Crystal & Space group & System & Method & Lattice thermal conductivity [W m-1 K-1] & Lattice thermal conductivity κ$_l$ in the absence of isotopic disorder [W m-1 K-1] & Polycrystalline lattice thermal conductivity (100 nm grain size) [W m-1 K-1] & Lattice thermal diffusivity [mm²/s] & Isochoric volumetric heat capacity [MJ/(m³ K)] & Heat-capacity-weighted phonon–phonon linewidth in per cent of frequency \\
\hline
Ag2CdP2S6 & C2/c & at 300 K & r2SCAN+rVV10 & 1.1 & 1.1 & 0.78 & 0.67 & 1.69 & 6.5 \\
ZnTeO4 & P2/c & at 300 K & r2SCAN & 6.2 & 6.3 & 4.3 & 2.2 & 2.76 & 1.7 \\